DFT results

## K2TaCl6 in Fm-3m
HSE06 results
electronic permittivity: 3.10
refractive index: 1.76
birefringence: 0.000
reflectance below the gap: 0.076
electronic polarisability: 23.1 Å³ per formula unit
experiment: K2TaCl6 (phase not stated): refractive index = 1.789

## CuHgTeI in Pmma
HSE06+D3 results
electronic permittivity: 7.01
lowest optical vibration at Γ: 25 cm⁻¹
highest vibration at Γ, with the longitudinal shift: 204 cm⁻¹

## BaCo(SeO4)2 in R-3
r2SCAN+U and HSE06 results
electronic permittivity: 3.09
ionic permittivity: 5.29
refractive index: 1.76
birefringence: 0.050
reflectance below the gap: 0.076
electronic polarisability: 16.2 Å³ per formula unit

## Sr2FeRuO6 in C2/m
HSE06 results
electronic permittivity: 6.28
refractive index: 2.51
birefringence: 0.008
reflectance below the gap: 0.185
electronic polarisability: 18.4 Å³ per formula unit

## SiC in P3m1
HSE06 results
electronic permittivity: 6.42
refractive index: 2.53
birefringence: 0.035
reflectance below the gap: 0.188
electronic polarisability: 3.18 Å³ per formula unit
experiment: SiC (hexagonal (moissanite), P63mc): refractive index = 2.65 (single crystal); SiC (phase not stated): size of the birefringence = 0.043 (visible); SiC (α): electronic permittivity = 6.7 (from n squared)

## Pr2Fe2O3S2 in I4/mmm
r2SCAN and HSE06 results
electronic permittivity: 5.58
ionic permittivity: 18.5
refractive index: 2.36
birefringence: 0.150
reflectance below the gap: 0.164
electronic polarisability: 20.8 Å³ per formula unit

## BaZn2O3 in Cmc21
r2SCANh results
electronic permittivity: 3.75
lowest optical vibration at Γ: 65 cm⁻¹
highest vibration at Γ, with the longitudinal shift: 596 cm⁻¹

## RbTbCdTe3 in Cmcm
r2SCAN and r2SCAN+rVV10 results
electronic permittivity: 6.23
ionic permittivity: 6.06
refractive index: 2.50
birefringence: 0.408
reflectance below the gap: 0.183
electronic polarisability: 32.0 Å³ per formula unit

## Y2Mn3Sb3O14 in C2/m
r2SCAN+U and HSE06 results
remark: has imaginary modes
electronic permittivity: 4.03
refractive index: 2.01
birefringence: 0.061
reflectance below the gap: 0.112
electronic polarisability: 31.7 Å³ per formula unit
highest polar longitudinal frequency: 787 cm-1

## HgCdO2 in R-3m
HSE06 results
electronic permittivity: 4.57
refractive index: 2.14
birefringence: 0.342
reflectance below the gap: 0.131
electronic polarisability: 8.52 Å³ per formula unit

## RuOF3 in P212121
HSE06 results
electronic permittivity: 6.30
refractive index: 2.51
birefringence: 1.359
reflectance below the gap: 0.185
electronic polarisability: 9.19 Å³ per formula unit

## Rb2Se2 in P-62m
HSE06 results
electronic permittivity: 3.24
refractive index: 1.80
birefringence: 0.278
reflectance below the gap: 0.082
electronic polarisability: 15.6 Å³ per formula unit